Simulation summary

Crystal	Space group	Method	Remark	Result
NpAs<sub>2</sub>	Cmce	r²SCAN	-	unit cell volume (24 atoms) 541.8 Å³
MgSnPBi	I2<sub>1</sub>2<sub>1</sub>2<sub>1</sub>	HSE	-	conventional cell volume (16 atoms) 483.4 Å³
LaCuOSe	P4/nmm	optB86b-vdW	-	unit cell volume (Z = 2) 142.7 Å³; volume per atom 17.84 Å³
Au<sub>2</sub>In<sub>2</sub>Se<sub>3</sub>S	Pm	PBEsol+D3(BJ)	doubtful: it relaxed to a cell whose proportions differ from the given one's by over 8%	unit cell volume 188.6 Å³; number of atoms in the cell 8